DFT results

compound  symmetry  functional  cell volume V (12 atoms) [Å³]
Sn3GeO8  P3m1  rigid-ion Morse (force field)  320.7